{"compound": "AuIrO4", "space_group": "R-3m", "method": "PET-MAD, harmonic, at constant volume, on a structure that the potential relaxed and DFT didn't", "constant-volume heat capacity CV at 298 K (MLIP, harmonic approximation) [J/(mol K)]": 113.4}
{"compound": "CoOs7Si8", "space_group": "Pm-3m", "method": "a learned potential, harmonic, at constant volume, without any electrons' part, on a structure that the potential relaxed and DFT didn't", "constant-volume heat capacity CV at 298 K (MLIP, harmonic approximation) [J/(mol K)]": 354}
{"compound": "monoclinic SrScRhS₄", "space_group": "P2₁/m, #11", "method": "PET-MAD, harmonic, at constant volume, on a structure that the potential relaxed and DFT didn't", "constant-volume heat capacity CV at 298 K (MLIP, harmonic approximation) [J/(mol K)]": 158.2}
{"compound": "orthorhombic ZnRu₂O₅", "space_group": "Pmn2₁, #31", "method": "PET-OMat, harmonic, at constant volume, on a structure that the potential relaxed and DFT didn't", "constant-volume heat capacity CV at 298 K (MLIP, harmonic approximation) [J/(mol K)]": 149.6}
{"compound": "trigonal ordered CuTe₀.₂S₀.₈", "space_group": "P3̄m1, #164", "method": "PET-MAD, harmonic, at constant volume, on a structure that the potential relaxed and DFT didn't", "constant-volume heat capacity CV at 298 K (MLIP, harmonic approximation) [J/(mol K)]": 46.0}
{"compound": "orthorhombic CuIn₂Ge₂N₅", "space_group": "Cmc2₁, #36", "method": "PET-MAD, harmonic, at constant volume, on a structure that the potential relaxed and DFT didn't", "constant-volume heat capacity CV at 298 K (MLIP, harmonic approximation) [J/(mol K)]": 183}
{"compound": "Sr3Y2Si3", "space_group": "Pc", "method": "a learned potential, harmonic, at constant volume, without any electrons' part, on a structure that the potential relaxed and DFT didn't", "constant-volume heat capacity CV at 298 K (MLIP, harmonic approximation) [J/(mol K)]": 189.6}
{"compound": "tetragonal Ba₂O(O₂)", "space_group": "I4₁/amd, #141", "method": "PET-MAD, harmonic, at constant volume, on a structure that the potential relaxed and DFT didn't", "constant-volume heat capacity CV at 298 K (MLIP, harmonic approximation) [J/(mol K)]": 110.5}
{"compound": "orthorhombic BaHf₅Sn₃", "space_group": "Immm, #71", "method": "PET-MAD, harmonic, at constant volume, on a structure that the potential relaxed and DFT didn't", "constant-volume heat capacity CV at 298 K (MLIP, harmonic approximation) [J/(mol K)]": 219.6}
{"compound": "NaLi7Be4F16", "space_group": "P2/m", "system": "element: Li", "method": "a learned potential, harmonic, at constant volume, on a structure that the potential relaxed and DFT didn't", "constant-volume heat capacity CV at 298 K (MLIP, harmonic approximation) [J/(mol K)]": 521}
{"compound": "Ge2WSe7", "space_group": "P2", "method": "PET-MAD, harmonic, at constant volume, on a structure that the potential relaxed and DFT didn't", "constant-volume heat capacity CV at 298 K (MLIP, harmonic approximation) [J/(mol K)]": 234}
{"compound": "rhombohedral La₂Cd₁₄Ga₃", "space_group": "R3̄m, #166", "system": "element: La", "method": "a learned potential, harmonic, at constant volume, without any electrons' part, on a structure that the potential relaxed and DFT didn't", "constant-volume heat capacity CV at 298 K (MLIP, harmonic approximation) [J/(mol K)]": 464}
{"compound": "HfW2O6", "space_group": "P21/c", "method": "PET-MAD, harmonic, at constant volume, on a structure that the potential relaxed and DFT didn't", "constant-volume heat capacity CV at 298 K (MLIP, harmonic approximation) [J/(mol K)]": 170.1}
{"compound": "orthorhombic BiGeS₄", "space_group": "P2₁2₁2, #18", "method": "PET-MAD, harmonic, at constant volume, on a structure that the potential relaxed and DFT didn't", "constant-volume heat capacity CV at 298 K (MLIP, harmonic approximation) [J/(mol K)]": 135.6}
{"compound": "orthorhombic SrFeAsO", "space_group": "Imm2, #44", "method": "PET-OMat, harmonic, at constant volume, on a structure that the potential relaxed and DFT didn't", "constant-volume heat capacity CV at 298 K (MLIP, harmonic approximation) [J/(mol K)]": 90.0}
{"compound": "CsW2(NO2)F14", "space_group": "P-1", "method": "a learned potential, harmonic, at constant volume, without any electrons' part, on a structure that the potential relaxed and DFT didn't", "constant-volume heat capacity CV at 298 K (MLIP, harmonic approximation) [J/(mol K)]": 384}
{"compound": "orthorhombic MnHf₂O₅", "space_group": "Cmcm, #63", "method": "PET-OMat, harmonic, at constant volume, on a structure that the potential relaxed and DFT didn't", "constant-volume heat capacity CV at 298 K (MLIP, harmonic approximation) [J/(mol K)]": 157.6}
{"compound": "monoclinic ZrTa₂Ge₃", "space_group": "P2₁/c, #14", "method": "PET-MAD, harmonic, at constant volume, on a structure that the potential relaxed and DFT didn't", "constant-volume heat capacity CV at 298 K (MLIP, harmonic approximation) [J/(mol K)]": 141.6}
{"compound": "trigonal ScRhCu₂", "space_group": "P3, #143", "method": "PET-MAD, harmonic, at constant volume, on a structure that the potential relaxed and DFT didn't", "constant-volume heat capacity CV at 298 K (MLIP, harmonic approximation) [J/(mol K)]": 94.0}
{"compound": "hexagonal LaFe₄Si₂", "space_group": "P6₃/mmc, #194", "method": "PET-OMat, harmonic, at constant volume, on a structure that the potential relaxed and DFT didn't", "constant-volume heat capacity CV at 298 K (MLIP, harmonic approximation) [J/(mol K)]": 157.5}
{"compound": "rhombohedral Y₂Ge", "space_group": "R3̄, #148", "method": "PET-OMat, harmonic, at constant volume, on a structure that the potential relaxed and DFT didn't", "constant-volume heat capacity CV at 298 K (MLIP, harmonic approximation) [J/(mol K)]": 72.3}
{"compound": "tetragonal Sr₃RuO₅", "space_group": "P4/mbm, #127", "method": "PET-OMat, harmonic, at constant volume, on a structure that the potential relaxed and DFT didn't", "constant-volume heat capacity CV at 298 K (MLIP, harmonic approximation) [J/(mol K)]": 192.6}
{"compound": "hexagonal Zr₄C₃Bi", "space_group": "P6₃/mmc, #194", "method": "a learned potential, harmonic, at constant volume, without any electrons' part, on a structure that the potential relaxed and DFT didn't", "constant-volume heat capacity CV at 298 K (MLIP, harmonic approximation) [J/(mol K)]": 160.8}
{"compound": "monoclinic Al₄O₅", "space_group": "P2₁/c, #14", "method": "PET-MAD, harmonic, at constant volume, on a structure that the potential relaxed and DFT didn't", "constant-volume heat capacity CV at 298 K (MLIP, harmonic approximation) [J/(mol K)]": 148.5}